SrAgAs in P-6m2, no. 187 by HSE06 → compression modulus 52 GPa
PdTeO4 in Pbcn, no. 60 by r2SCAN → Pugh's ductility index (B/G) 2.26, longitudinal wave velocity 6.17 km s⁻¹, shear sound velocity 3.26 km s⁻¹, vm 3.64 km s⁻¹, Debye temperature 473 K, amorphous limit of the lattice thermal conductivity 1.3 W m⁻¹ K⁻¹
LiCoO2 (10-14) on top of Ge (100) by r²SCAN+rVV10 with HSE06 band edges → valence band offset of LiCoO2 with respect to Ge -2.30 eV, conduction band offset of LiCoO2 with respect to Ge 1.28 eV
CABB double perovskite by optB86b-vdW → compression modulus 26 GPa [expt.: bulk modulus 27.3 GPa]
Cr3RhN in Pm-3m by r2SCAN → Cr 3d partial density of states at the Fermi level per eV per Cr atom 0.81, Rh 4d partial density of states at the Fermi level per eV per Rh atom 0.69, N 2p partial density of states at the Fermi level per eV per N atom 0.064
RhPt5Sn2 in Pbam, no. 55 by r2SCAN → D(EF) with spin-orbit interaction 0.48 per eV per atom
Ba2ScSnO6 in Fm-3m by r2SCAN → saturation magnetisation μ_0M_s 0.081 T, electron spin polarisation at εF -99 %
Sc6Ru7Ga16 in Fm-3m, no. 225, neutral ruthenium vacancy, 4a site (0, 0, 0), Ru-rich conditions by r2SCAN → formation energy before relaxation 0.86 eV, ΔM_tot 0.0 μB
La2Pd2O5 in P42/m by r2SCAN → slope of ω(P) for the highest-energy phonon 4.4 cm-1/GPa, Grueneisen coefficient of the highest-lying vibrational mode 1.11, minimum Grüneisen coefficient of vibrational modes with wavenumbers of at least 50 cm-1 0.69, B 143 GPa
spinel zirconium(IV) nitride by r2SCAN → ρ_calc 5.732 g/cm³, average nearest-neighbor distance 2.136 Å, a 9.142 Å, smallest separation between any zirconium atom and another atom 2.105 Å [expt.: Zr3N4 (cubic (c-Zr3N4), I-43d): density 7.15 g/cm³]
Y3Rh3Ga8 in Immm, no. 71 by r2SCAN (remark: metallic, and in good metals electrons carry most of the heat) → κe (Wiedemann–Franz, 300 K) 12 W m⁻¹ K⁻¹, Pugh's ductility index (B/G) 1.87, longitudinal wave velocity 4.88 km s⁻¹, shear sound velocity 2.73 km s⁻¹, vm 3.04 km s⁻¹, Debye temperature 346 K, amorphous limit of the lattice thermal conductivity 0.84 W m⁻¹ K⁻¹
Sr4SnSe5 in I4, no. 79, T = 600 K by r²SCAN+rVV10 → median free path of the heat carriers 12 nm, median vg (heat carriers) 1.9 km s⁻¹, median phonon lifetime (heat-carrying modes) 4.7 ps